Q: What does r²SCAN+rVV10 shifted to the HSE06 gap give for trigonal NaAgMnTe2 (space group P3m1, trigonal)?
A: The computed offset of the absorption onset above the band gap is 0.13 eV, the threshold energy for direct absorption of 10 per micrometer is 2.72 eV, the coefficient of direct absorption for 589 nm light is 3.6 per μm and the η_max of an ideal 0.5 μm thick solar cell (direct transitions only) is 24.1 %.

Q: What does DFT-r2SCAN give for tetragonal MgGa2SiAs4 (space group I-42m, tetragonal) (carriers: electrons, per-atom: 0.1)?
A: The r2SCAN superconducting transition temperature at a doping of 0.1 electrons per atom is 7.3 K, the anisotropic T_c at a doping of 0.1 electrons per atom (r2SCAN) is 7.6 K, the e-ph coupling parameter for 0.1 excess electrons per atom using the r²SCAN functional is 1.05 and the ω_log (r2SCAN, electron doping of 0.1 e/atom) is 8.5 meV.

Q: What does DFT-r2SCAN give for trigonal PbVSbO6 (space group P312, trigonal)?
A: The electron mass m* in the basal (ab) plane is 0.97 m_e and the m_e*[001] is 31 m_e.

Task: estimate the r²SCAN+rVV10 with HSE06 band edges result for Al on Zn's site in Cd2ZnSe2S (space group Cmc21) (in the growth that favours it most).
Answer: formation energy with the Fermi level at midgap -0.47 eV

Q: What does r²SCAN+rVV10 give for Rb2CaThTe4 (space group P2/m)?
A: The energy above the convex hull is 0.0 meV per atom, the atomisation energy per atom is 4.11 eV/atom, the density is 5.10 g cm⁻³ and the E_form (SOC) is -1.573 eV/atom.

Q: What does DFT-r2SCAN give for cubic Al8SbAs7 (space group F-43m, cubic)?
A: The As 4s-band center vs. VBM (occupied states) is -10.90 eV, the As 4p electron count per atom (filled states) is 3.9 and the As 4p-band center vs. VBM (occupied states) is -2.73 eV.

Task: estimate the MS2 result for geikielite (magnesium metatitanate) (space group R-3, rhombohedral).
Answer: second-order elastic constant C33 282 GPa, second-order elastic constant C44 85.2 GPa and second-order elastic constant C66 99.8 GPa

Task: estimate the DFT-r2SCAN result for beta-silylpotassium.
Answer: Fröhlich polaron constant α of conduction electrons 2.36, conduction-band polaron binding energy 81 meV, polaron-renormalized electron effective mass 1.1 m_e, Fröhlich polaron coupling constant for holes 5.09, E_bind of the hole polaron 183 meV and averaged LO-phonon energy E_LO 34 meV